1. LaCuGe (P6₃/mmc): r2SCAN meta-GGA M_tot 0.00 μB per formula unit
2. Ti₃Ni (I-42m): r2SCAN meta-GGA M_tot 0.00 μB per formula unit
3. LiLa₁₆Cu₁₅Sb₃₂ (I-42m): r2SCAN+rVV10 M_tot 0.00 μB per formula unit
4. CsAgCoTe₂ (Cccm): r2SCAN+rVV10 M_tot 0.00 μB per formula unit